{"compound": "Hg2P4Sr3", "space_group": "C2/m, no. 12", "method": "PBEsol", "unit-cell volume (Z = 2) [Å³]": 431.8}
{"compound": "HfNbO4", "space_group": "I-4m2, no. 119", "method": "SCAN", "unit-cell volume [Å³]": 164.0, "number of atoms in the cell": 12, "volume per atom [Å³]": 13.66}
{"compound": "delta-AlHO2", "space_group": "Pmn21, no. 31", "method": "HSE06+D3", "unit-cell volume [Å³]": 55.12, "number of atoms in the cell": 8}
{"compound": "N2SmTb", "space_group": "R-3m, no. 166", "method": "r2SCAN", "unit-cell volume (hexagonal axes) [Å³]": 186.5, "number of formula units Z": 3}
{"compound": "Cs(O2)2Cl", "space_group": "Cm", "method": "r2SCAN", "unit-cell volume [Å³]": 274.2, "number of formula units Z": 2, "volume per atom [Å³]": 22.85}
{"compound": "CNNb2", "space_group": "Pmma, no. 51", "method": "PET-OMat-S (machine-learned potential)", "unit-cell volume [Å³]": 88.94, "number of formula units Z": 2}
{"compound": "AlNi", "space_group": "C2/m, no. 12", "method": "r2SCAN", "unit-cell volume [Å³]": 252.3, "number of formula units Z": 10, "volume per atom [Å³]": 12.62}
{"compound": "AgTe2Y", "space_group": "P3m1, no. 156", "method": "r2SCAN+rVV10", "unit-cell volume [Å³]": 125.3, "number of atoms in the cell": 4}
{"compound": "ordered MgS0.5Te0.5", "space_group": "Pmc21, no. 26", "method": "vdW-DF-C09", "unit-cell volume (8 atoms) [Å³]": 224.0, "volume per atom [Å³]": 28.00}
{"compound": "CaClFeO2", "space_group": "C2/m, no. 12", "method": "r2SCAN", "unit-cell volume [Å³]": 323.2, "number of formula units Z": 4, "volume per atom [Å³]": 16.16}
{"compound": "CuS2Zn", "space_group": "P3m1, no. 156", "method": "PET-MAD-S 1.6 (machine-learned potential)", "unit-cell volume (Z = 2) [Å³]": 147.5, "volume per atom [Å³]": 18.43}
{"compound": "rhombohedral KIO3", "space_group": "R3m", "method": "r2SCAN", "unit-cell volume (hexagonal axes) [Å³]": 268.1, "number of atoms in the cell": 15, "volume per atom [Å³]": 17.87}
{"compound": "AgRe", "space_group": "Cmmm, no. 65", "method": "PET-OMat-S (machine-learned potential)", "unit-cell volume (4 atoms) [Å³]": 64.83}
{"compound": "FeNi2", "space_group": "Cmmm, no. 65", "method": "EAM (force field)", "unit-cell volume (Z = 4) [Å³]": 124.7, "volume per atom [Å³]": 10.39}
{"compound": "Ge3Si2Sn", "space_group": "C2, no. 5", "method": "GFN1-xTB (tight binding)", "unit-cell volume [Å³]": 295.2, "number of formula units Z": 2, "volume per atom [Å³]": 24.60}
{"compound": "CCdTi2", "space_group": "R3m, no. 160", "method": "rMS-RPBEl", "unit-cell volume (hexagonal axes) [Å³]": 180.9, "number of atoms in the cell": 12}
{"compound": "Be2F6Sr", "space_group": "I4/mcm, no. 140", "method": "PBE", "unit-cell volume (36 atoms) [Å³]": 460.1, "volume per atom [Å³]": 12.78}
{"compound": "Al2BGaSb4", "space_group": "Cm, no. 8", "method": "PBE", "unit-cell volume [Å³]": 431.2, "number of formula units Z": 2, "volume per atom [Å³]": 26.95}
{"compound": "AgAu2In2Pd", "space_group": "C2, no. 5", "method": "HSE06", "unit-cell volume (12 atoms) [Å³]": 219.9, "volume per atom [Å³]": 18.32}
{"compound": "GeNbRu2", "space_group": "Fm-3m, no. 225", "method": "MACE-MPA-0 (machine-learned potential)", "unit-cell volume [Å³]": 235.5, "number of formula units Z": 4}
{"compound": "Hf2N2Te", "space_group": "I4/mmm, no. 139", "method": "r2SCAN", "unit-cell volume (10 atoms) [Å³]": 171.7, "volume per atom [Å³]": 17.17}
{"compound": "La3AsS2", "space_group": "Immm", "method": "HSE06", "unit-cell volume [Å³]": 319.3, "number of atoms in the cell": 12}
{"compound": "Au3PdSc2", "space_group": "P4mm, no. 99", "method": "HISS", "unit-cell volume (6 atoms) [Å³]": 107.8}
{"compound": "CHf4NS2", "space_group": "P-3m1, no. 164", "method": "PBE", "unit-cell volume (8 atoms) [Å³]": 117.3, "volume per atom [Å³]": 14.67}